Calculated properties

Task: estimate the r²SCAN result for ScZrGa4 (space group Immm).
Answer: wavelength (dip in reflectance) 560 nm and reflectance (dip in reflectance) 50 %

Task: estimate the r²SCAN result for LaAgIn (space group P-6m2).
Answer: field gradient Vzz (In) 14.9 ×10²¹ V/m², field gradient's asymmetry (In) 0.00, quadrupole coupling size (In) 278 MHz and highest NQR line (In) 46.3 MHz

Q: What does r2SCAN+rVV10 give for AlGdBa2Se5 (space group P-1)?
A: The electrons per atom (filled shells, Ba 5p) is 6.0, the band centre from the valence band top (filled shells, Ba 5p) is -12.27 eV, the electrons per atom (filled shells, Gd 5d) is 1.8, the electrons per atom (filled shells, Gd 4f) is 7.1, the band centre from the valence band top (filled shells, Gd 4f) is -4.40 eV and the electrons per atom (filled shells, Al 3p) is 1.8.

Q: What does Boltzmann equation in r2SCAN give for ordered MgSnAs1.5P0.5 (space group C2)?
A: The share of the lattice thermal conductivity that is tunnelling between modes in r2SCAN at 300 K is 0.50 %, the ratio of the best direction's lattice thermal conductivity to the worst's at 300 K by the Boltzmann equation in r2SCAN is 1.19, the lattice thermal conductivity in its worst direction at 300 K by the Boltzmann equation in r2SCAN is 11.81 W/(m K), the mean width of the phonons, as a share of their frequency, in r2SCAN at 300 K is 0.8 % and the mean lattice thermal conductivity at 300 K by the Boltzmann equation in r2SCAN is 12.74 W/(m K).